First-principles data

| Formula | Space group | Case | Method | Minimum optical phonon frequency ω_min at the Γ point (imaginary modes negative) [cm-1] |
|---|---|---|---|---|
| RuAl2 | Fddd | +1% biaxial strain in the (100) plane, other dimensions held | MACE-MPA-0 (machine-learned potential) | 119.0 |
| intermetallic PdCu2Sn2 | No. 187 | - | HSE | 41.68 |